{"formula": "V2O3(SeO4)2", "sg": "C2/c, no. 15", "case": "self-localized hole", "xc": "r²SCAN", "self-trapping energy [eV]": 0.67, "trap level above the valence band edge [eV]": 1.78, "lattice deformation energy [eV]": 1.11, "migration barrier [eV]": 0.43}
{"formula": "BaCuScSe3", "sg": "Cmcm, no. 63", "xc": "HSE06+SOC", "undoped a-axis Seebeck coefficient at 900 K [uV/K]": -198, "undoped thermopower at 900 K with ∇T along b [uV/K]": -225, "intrinsic S_cc(900 K) [uV/K]": 279}
{"formula": "Rb3MoH7", "sg": "Fmm2, no. 42", "xc": "r²SCAN", "average Bader volume of Rb [Å3]": 28.6, "average Bader volume of Mo [Å3]": 15.8, "average Bader volume of H [Å3]": 11.8}
{"formula": "Ba3(AsO4)2", "sg": "R-3m", "xc": "HSE06", "electronic dielectric constant": 3.18, "RI": 1.78, "refractive index anisotropy (Δn)": 0.018, "sub-bandgap reflectance": 0.079, "electronic part of the polarisability (α_el) [Å³ per formula unit]": 20.6}
{"formula": "SmPtSb", "sg": "F-43m", "case": "(310) surface", "xc": "r²SCAN", "surface energy [J m-2]": 1.2}
{"formula": "Nd4Si2O7S3", "sg": "I41/amd, no. 141", "xc": "HSE06", "remark": "4f levels left out", "computed E_gap [eV]": 3.6}
{"formula": "rubidium hydroxide", "sg": "P21/m, no. 11", "observed": "density 3.203 g/cm³ (284 K)", "xc": "r²SCAN", "convex hull distance ΔE_hull [meV per atom]": 16, "cohesive energy per atom [eV per atom]": 3.37, "volumetric mass density [g/cm3]": 3.38}
{"formula": "RhAuSn4", "sg": "Pbam, no. 55", "xc": "r²SCAN", "4d-projected local density of states at the Fermi level per eV per rhodium atom": 0.47, "5d-projected local density of states at the Fermi level per eV per gold atom": 0.074, "5s-projected local density of states at the Fermi level per eV per tin atom": 0.063, "5p-projected local density of states at the Fermi level per eV per tin atom": 0.26}
{"formula": "Cu2CdSiSe4", "sg": "I-42m, no. 121", "xc": "r²SCAN", "maximum polar-mode LO frequency ω_LO [1/cm]": 421}
{"formula": "Fe3Co2PdNi6", "sg": "Pmm2, no. 25", "xc": "r²SCAN", "electronic density of states near the Fermi level (within about 0.4 eV) [states/eV per atom]": 0.595, "near-E_F spin polarization [%]": -54.60, "highest spin moment of any atom [μB]": 3.182}
{"formula": "BiInS3", "sg": "P21/m, no. 11", "case": "native S interstitial", "xc": "HSE06", "remark": "further charges may be stable", "trap level E_t − E_v (0/2+) [eV]": 0.90, "trap depth E_c − E_t (0/2+) [eV]": 1.07, "trap level E_t − E_v (2−/0) [eV]": 1.48, "trap depth E_c − E_t (2−/0) [eV]": 0.49}
{"formula": "Zr3SnO4F6", "sg": "Fm-3m", "xc": "HSE06", "computed smallest valence-to-conduction band separation at the same k-point [eV]": 4.07, "computed E_g^SOC [eV]": 3.28, "computed direct gap E_g,dir with spin-orbit coupling included [eV]": 4.05}